Calculated properties

formula, symmetry, theory, remark, result
Mo2AlC, R3m, r2SCAN meta-GGA, "metallic, and in good metals electrons carry most of the heat", electronic thermal conductivity κe at 300 K estimated using the Wiedemann-Franz law 45 W/m-K; Pugh's ductility index (B/G) 1.65; longitudinal sound velocity vL 7.15 km/s; S-wave velocity VS 4.14 km/s; vm 4.60 km/s; θD 579 K; amorphous limit of the lattice thermal conductivity 1.5 W/m-K
Mn2Hg5, "P4/mbm, tetragonal", r2SCAN + SOC, -, magnetic anisotropy energy density -3.99 MJ/m³; MAE -1.8 meV per magnetic atom